Simulation summary

Q: What does r2SCAN+SOC give for holes in GaAlSbAs (space group R3m) (remark: The undoped crystal's own electrons and holes change the coefficient by 10 μV/K or more up to 10¹⁹ per cm³ at 300 K, up to 10¹⁹ at 600 K and up to 10²⁰ at 900 K, and the second set's often at heavier doping and lower temperature too. Those values, of which some even have their sign reversed, hang on the gap, and on giving electrons and holes the same relaxation time. r2SCAN usually makes a gap too narrow. HSE06 gives these bands a gap of 0.04 eV)?
A: The Seebeck coefficient at 300 K (doping 1e+18 per cm³) is 3 μV/K, the Seebeck coefficient at 300 K (doping 1e+19 per cm³) is 125 μV/K, the Seebeck coefficient at 300 K (doping 1e+20 per cm³) is 68 μV/K and the Seebeck coefficient at 300 K (doping 1e+21 per cm³) is 27 μV/K.

Q: What does SOGGA11 give for a neutral Nb-on-vanadium antisite defect in NbV2Ga2 (space group P4/mbm) (30-atom cell, from the pure elements) (remark: doubtful: it includes the strain energy of another functional's geometry)?
A: The formation energy is 0.02 eV.

Task: estimate the r2SCAN meta-GGA result for Co5Pt4 (space group I4/mmm).
Answer: shear modulus 78.5 GPa, Young's modulus 211 GPa, Poisson ratio 0.35, density 15.1 g/cm³, hydrostatic bulk modulus 229 GPa and universal anisotropy index 1.9

Task: estimate the r2SCAN+rVV10 result for Pm-3m Ti3AlN(100) on Cmcm BaPd(010).
Answer: work of separation 1.50 J/m², shortest distance across 2.53 Å and contact potential 2.10 eV

Q: What does r2SCAN+rVV10 give for P (space group P-3m1) (at 600 K)?
A: The lattice thermal conductivity is 32 W/(m K), the isotopically pure lattice thermal conductivity is 32 W/(m K), the lattice thermal conductivity in 100 nm grains is 19 W/(m K), the lattice thermal diffusivity is 17 mm²/s, the isochoric heat capacity is 1.83 MJ/(m³ K) and the heat capacity weighted anharmonic linewidth percent of frequency is 0.93.

Task: estimate the M06-2X result for C5H5Cl3Zr (space group P21/m) (at 1.5 GPa).
Answer: theoretical band gap 7.05 eV

Q: What does r2SCAN meta-GGA give for Sr4MgPd (space group C2/c)?
A: The volume is 39.6 Å³/atom.

Q: What does r2SCAN meta-GGA give for SrMnGe (space group P4/nmm)?
A: The bulk modulus is 47 GPa.

Q: What does r2SCAN with HSE06 band edges give for O substituting for F in AcSF (space group P4/nmm) (in the growth that favours it most)?
A: The formation energy with Fermi level at valence band top (charge -1) is 1.53 eV.

Q: What does PET-OMAD-S (machine-learned potential) give for Lu substituting for Sc (next to 4 As and 2 Se) in Sc5As2Se2 (space group Cmce) (1 in 20)?
A: The substitution energy is 0.62 eV.

Task: estimate the Boltzmann equation in r2SCAN result for KAuO2 (space group Cmce).
Answer: share of the lattice thermal conductivity that is tunnelling between modes at 300 K by the Boltzmann equation in r2SCAN 7.45 %, ratio of the lattice thermal conductivity in r2SCAN at 300 K in the best direction to that in the worst 2.4, lattice thermal conductivity in r2SCAN at 300 K in the worst direction 1.64 W/(m K), mean width of the phonons, as a share of their frequency, in r2SCAN at 300 K 2.8 % and mean lattice thermal conductivity at 300 K by the Boltzmann equation in r2SCAN 2.63 W/(m K)

Task: estimate the r2SCAN meta-GGA result for KAlP4O12 (space group C2/m).
Answer: mean Bader basin volume (K) 20.4 Å³, mean Bader basin volume (Al) 3.1 Å³, mean Bader basin volume (P) 2.8 Å³ and mean Bader basin volume (O) 16.4 Å³